At the HSE06 level, tetragonal CsRbK2Ca4P4 [#107] shows a unit cell volume (24 atoms) of 787.8 Å³.
According to r2SCAN, cubic Hf3Au2Al [#227] has a unit cell volume (Z = 16) of 1834 Å³.
According to PBEsol, WO3 [Pm-3m] (remark: doubtful: two programs disagree under PBEsol) has a unit cell volume of 55.23 Å³ and a number of formula units Z of 1.
According to r2SCAN, hexagonal Ta3B2S [#194] has a unit cell volume of 160.1 Å³ and a number of formula units Z of 2.
At the r2SCAN level, orthorhombic Ti5Ru6Sn [#71] shows a unit cell volume of 353.8 Å³ and a number of formula units Z of 2.
At the r2SCAN level, L12 TiAl3 [#221] shows a unit cell volume (Z = 1) of 61.91 Å³.
At the revTPSS level, hexagonal Zr4AsN2S [#187] shows a unit cell volume of 122.0 Å³ and a number of atoms in the cell of 8.
According to optB88-vdW, γ-TiAl [P4/mmm] has a unit cell volume (2 atoms) of 32.68 Å³.